First-principles data

Fe4LaSi4 (I4/m, tetragonal) by r2SCAN -> unit cell volume (18 atoms) 269.8 Å³
ScInCrWO8 (P3m1) by SevenNet-l3i5 (machine-learned potential) -> cell volume V (Z = 1) 219.2 Å³
LaZn (Pm-3m, cubic) by LDA -> unit cell volume 48.45 Å³, number of formula units Z 1
AgAuPdZr (Pmmm, orthorhombic) by r²SCAN+SOC -> volume of the unit cell (Z = 1) 71.70 Å³
CaGe3 (I4/mmm, tetragonal) by PET-MAD-S 1.6 (machine-learned potential) -> volume of the unit cell (Z = 8) 668.3 Å³
Ti5MoMn6 (Immm) by r2SCAN -> unit cell volume (Z = 2) 320.4 Å³, volume per atom 13.35 Å³
InSn (C2/m, monoclinic) by PBE -> conventional cell volume 113.4 Å³, number of atoms in the cell 4
Al2GeSiTa8 (P422, tetragonal) by PBEsol -> cell volume V (12 atoms) 197.4 Å³
AcNaPb2Se4 (I4/mmm, tetragonal) by PBEsol -> volume of the unit cell (16 atoms) 460.9 Å³, volume per atom 28.81 Å³
Cs2I5PaSe (I4mm, tetragonal) by r²SCAN+rVV10 -> conventional cell volume (Z = 2) 788.8 Å³
C2TaV (P4/mmm, tetragonal) by r2SCAN -> cell volume V (Z = 1) 40.70 Å³
Mg2NiO2S2 (Cmmm, orthorhombic) by PET-OMat-S (machine-learned potential) -> cell volume V 193.6 Å³, number of atoms in the cell 14, volume per atom 13.83 Å³
double perovskite caesium sodium bismuth chloride by r2SCAN -> unit cell volume 1281 Å³, number of formula units Z 4, volume per atom 32.03 Å³
Ge4PdPt3Zr4 (P-43m, cubic) by AM05 -> volume of the conventional unit cell 228.8 Å³, number of formula units Z 1
CoCuPtTi (Pmmm, orthorhombic) by PBEsol -> cell volume V (Z = 1) 50.65 Å³
AsAuCa (P6_3/mmc, hexagonal) by PBE -> cell volume (6 atoms) 138.8 Å³
PPt3Y (P4mm, tetragonal) by AM05 -> conventional cell volume 84.65 Å³, number of atoms in the cell 5
tavorite-type lithium nickel fluorosulfate by r²SCAN+U -> unit cell volume (Z = 2) 172.8 Å³, volume per atom 10.80 Å³
Cu3NPd (Pm-3m, cubic) by PBE -> unit cell volume 58.83 Å³, number of formula units Z 1
Sn3Si7 (Imm2) by LDA -> volume of the unit cell (20 atoms) 471.6 Å³, volume per atom 23.58 Å³
CuGeRhS4 (Imma, orthorhombic) by r2SCAN -> conventional cell volume (Z = 4) 483.3 Å³
PtSbTe (P2_13, cubic) by r2SCAN -> volume of the conventional unit cell 287.9 Å³, number of formula units Z 4
CaAl2Si2-type BaMg2As2 (P-3m1) by r2SCAN -> unit cell volume (Z = 1) 135.2 Å³
yttrium trichloride (C2/m, monoclinic) by PET-OMATPES (a learned potential that was trained on r²SCAN), at its own relaxed structure and not DFT's -> volume of the unit cell (Z = 4) 523.2 Å³, volume per atom 32.70 Å³
La2Ag2SbP (P-6m2) by AM05 -> unit-cell volume 142.6 Å³, number of atoms in the cell 6
sodium borofluoride (I4_1/a, tetragonal) by PBE -> conventional cell volume 284.6 Å³, number of atoms in the cell 24
BaH6Pb (R-3m, rhombohedral) by PBEsol -> unit-cell volume (hexagonal axes) 315.9 Å³, number of formula units Z 3
Si2SrYZn2 (P-3m1, trigonal) by LDA -> unit-cell volume 122.5 Å³, number of atoms in the cell 6, volume per atom 20.42 Å³
bismuth sulphide (P6_3mc, hexagonal) by rev-vdW-DF2 -> volume of the conventional unit cell (10 atoms) 263.7 Å³
AlN3OSi2 (P6_3/m, hexagonal) by HSEsol -> conventional cell volume 443.1 Å³, number of formula units Z 6
BaCdLaSrTe4 (P2/m, monoclinic) by LDA -> volume of the conventional unit cell (Z = 1) 268.9 Å³
B2SbAs (P-4m2) by PET-OMat-S (machine-learned potential) -> volume of the unit cell 64.62 Å³, number of formula units Z 1